DFT results

Task: estimate the r²SCAN+rVV10 result for GaSiAsO5 in P1.
Answer: calculated density 4.04 g/cc and cohesive energy of the solid 5.33 eV/atom

Task: estimate the r²SCAN+rVV10 result for AcHICl in R3m (at a temperature of 300 K).
Answer: median speed of heat-carrying phonons along the lowest-κ direction 1.1 km s⁻¹ and median heat-carrier lifetime in the least thermally conductive direction 72 ps

Task: estimate the r²SCAN+rVV10 result for spinel Tm2MgSe4.
Answer: conduction-band density-of-states effective mass 0.38 m_e, electron effective density of states (Nc) at room temperature 6e+18 cm⁻³, gap to the next-higher conduction band 0.51 eV, m_h 0.94 m_e, density of states effective mass of holes 2.2 m_e and effective valence band density of states (300 K) 8.2e+19 cm⁻³

Q: What does r²SCAN+rVV10 give for Hf(0001)/baddeleyite-structured HfO2(−111) (remark: this method failed a lab check: a work of adhesion's change between two substrates)?
A: The W_sep is 2.38 J/m^2, the adhesion work (no more than twice the surface energy of the metal) is 2.38 J/m^2 and the contact angle θ is 84.3 deg.

Q: What does r²SCAN give for LiInS2 in Pna21?
A: The total (electronic + ionic) dielectric constant is 7.5.

Task: estimate the HSE06 result for the calcium–hydrogen complex (Ca_Y–H_i) in cubic Y2O3 in Ia-3 (remark: the host may rearrange around Ca_Y(+1)).
Answer: binding energy E_b (> 0 is attractive) for Fermi level at the host's own trapped hole's level 0.01 eV

Task: estimate the r²SCAN result for NaGe in C2/c.
Answer: energy offset between the first and second valence bands 0.05 eV

Q: What does PBEsol give for ordered Cu3Si0.5Ge0.5 in Pmm2?
A: The reflectivity R(λ = 589 nm) is 53.95 %, the RI at 589 nm is 2.935, the extinction coefficient κ (λ = 589 nm) is 3.164, the RI at 193 nm is 1.399 and the extinction coefficient κ (λ = 193 nm) is 2.093.

Q: What does r²SCAN give for Mg4PoSe3 in R-3m?
A: The net spin moment is 0.00 Bohr magnetons per atom.

Task: estimate the r²SCAN+rVV10 result for CsKIn2Cl4 in P2/m.
Answer: calculated minimum direct band gap 2.73 eV

Q: What does optB86b-vdW give for the (001) surface of SrPd5Bi2 in Immm (5.7 Å film)?
A: The near-Fermi-level density of states (DOS, window half-width ≈ 0.2 eV) is 0.893 states/eV per atom.

Q: What does r²SCAN+rVV10 give for P2TeS6 in R3?
A: The mean Bader charge on phosphorus atoms is 1.35 e, the mean Bader charge on tellurium atoms is 1.25 e and the mean Bader charge on sulfur atoms is -0.66 e.

Task: estimate the r²SCAN result for Ti3Zn3O in Fd-3m.
Answer: single-axis rms displacement u_rms (Ti, 298 K) 0.069 Å, single-axis rms displacement u_rms (Zn, 298 K) 0.077 Å and single-axis rms displacement u_rms (O, 298 K) 0.069 Å

Q: What does r²SCAN give for La4As3Se in Cmmm?
A: The r2SCAN square-wire resistivity ρ (w = 8 nm, T = 300 K, any SOC correction included) is 50.4 micro-ohm cm, the r2SCAN Drude scattering time τ of electrons at room temperature, including any SOC correction is 18.9 fs, the phonon contribution to the resistivity at 77 K from Ziman's formula with the r2SCAN functional and any spin-orbit coupling (SOC) correction is 3.95 micro-ohm cm, the ω_p (r2SCAN + SOC correction, if any) is 3.27 eV, the r2SCAN phonon-limited temperature coefficient of resistivity α at room temperature with any correction for spin-orbit coupling is 0.357 % per K and the ρ_max/ρ_min over crystal directions is 1.04.

Task: estimate the r²SCAN result for LiTlZrF6 in P312 (-1.5% isotropic strain within the (0001) plane).
Answer: total (electronic + ionic) dielectric constant 9.1

Task: estimate the LDA result for W2RuN in P-6m2.
Answer: V/N 12.2 Å³/atom

Task: estimate the r²SCAN result for YMg3Ni in P21/m.
Answer: C46 6.2 GPa

Task: estimate the r²SCAN with HSE06 band edges result for an iron-for-tantalum substitution in Sr3Ta6Si4O26 in P-62m (remark: further charges may be stable).
Answer: (−2/−3) thermodynamic transition level above the valence band edge 4.23 eV

Task: estimate the r²SCAN result for lacunar spinel GaNb4S8.
Answer: hull distance 22 meV atom⁻¹, cohesive energy of the solid 5.21 eV/atom and calculated density 4.59 g/cc

Task: estimate the r²SCAN result for RbAlBP2O8(OH) in P21/c.
Answer: electron effective mass m* 0.61 m_e

Task: estimate the r²SCAN+rVV10 with HSE06 band edges result for a selenium-site vacancy in Ag2HgSnSeS3 in Cm (growth conditions giving the lowest defect formation energy) (remark: further charges may be stable).
Answer: defect formation energy with E_F halfway between the VBM and CBM 1.19 eV

Q: What does r²SCAN give for Ca3FeN3 in P63/m?
A: The unscreened plasma frequency is 0.80 eV, the r.m.s. Fermi speed is 1.61 ×10⁵ m/s, the ρλ is 158 ×10⁻¹⁶ Ω m², the ħω_p,min is 0.42 eV, the largest intraband plasma frequency is 0.94 eV and the resistivity–mean free path product along the best axis is 131 ×10⁻¹⁶ Ω m².

Q: What does diffusion Monte Carlo on cohesion (with LDA's fixed nodes) give for SrAl2As2O7 in R32?
A: The DMC atomization energy per atom is 5.38 eV/atom.

Q: What does r²SCAN give for a (010)-oriented K3AuSn4 surface in Pmmn (K termination above Sn, from the bulk band edges) (remark: The ionisation energy lies outside the usual range, so it may be wrong)?
A: The surface ionization potential is 1.70 eV.

Q: What does HSE06 give for LiUI4Cl2 in C2?
A: The calculated bandgap is 1.73 eV.

Q: What does r²SCAN+rVV10 give for cubic CoAl(110)/orthorhombic Na2S5(110)?
A: The minimum distance across the interface d_min is 2.07 Å and the interface dipole potential step ΔV is 1.28 eV.

Task: estimate the r²SCAN result for Ba2LaPtO6 in Fm-3m.
Answer: μ_0M_s 0.074 T and spin polarisation at the Fermi level -99 %

Task: estimate the r²SCAN with HSE06 band edges result for a silicon-for-nitrogen substitution in SrBe2N2 in I4/mcm.
Answer: zero-phonon line for hole capture in charge state -1 2.42 eV, reorganisation energy λ for hole capture by a centre of charge -1 0.66 eV, mean phonon energy of the q → q + 1 hole-capture transition with q = -1 67 meV, lower-bound Huang-Rhys factor for capture of a hole by the defect with charge -1 9.9, classical barrier for nonradiative hole capture in charge state -1 1.18 eV and E_em (radiative h⁺ capture, initial charge -1) 1.76 eV

Task: estimate the r²SCAN+rVV10 result for K3LiU2S6 in C2/m.
Answer: unscreened plasma frequency 0.38 eV, r.m.s. Fermi speed 1.06 ×10⁵ m/s, ρλ 382 ×10⁻¹⁶ Ω m², ħω_p,min 0.07 eV, largest intraband plasma frequency 0.53 eV and resistivity–mean free path product along the best axis 205 ×10⁻¹⁶ Ω m²

Q: What does r²SCAN+rVV10 with HSE06 band edges give for 4H-CdBr2(0001) [4H polytype]/tetragonal Ag2BaGeS4(100)?
A: The valence band offset of the film with respect to the substrate is -2.57 eV and the conduction band offset of the film with respect to the substrate is -0.306 eV.

Q: What does r²SCAN+U give for CaNiPtO4 in Imma?
A: The average Bader volume per Ca atom is 13.5 Å3, the average Bader volume per Ni atom is 9.5 Å3, the average Bader volume per Pt atom is 13.2 Å3 and the average Bader volume per O atom is 12.7 Å3.

Q: What does r²SCAN give for PuBe13 in Fm-3c?
A: The unscreened plasma frequency is 2.51 eV, the r.m.s. Fermi speed is 3.35 ×10⁵ m/s and the ρλ is 29.3 ×10⁻¹⁶ Ω m².